We ran r²SCAN on Mg<sub>5</sub>TiPd<sub>6</sub> intermetallic [Cmmm, No. 65] and found that its volume of the unit cell (Z = 2) is 377.5 Å³.